When Ti2SrO5 [Cmcm] is calculated with r2SCAN (on a learned potential's structures, which DFT didn't relax again where its forces were small, with any size correction from that potential's own relaxations) (remark: here with no correction for the supercell's size), the migration barrier E_m for 3D O diffusion by the vacancy mechanism is 1.55 eV.